Simulation summary

According to r2SCAN with the RPA's correction, the neutral O vacancy (VO) in tetragonal Zn₂CdMgO₄ [I4̄2m] has a RPA-corrected E_f(V_O) of 4.16 eV.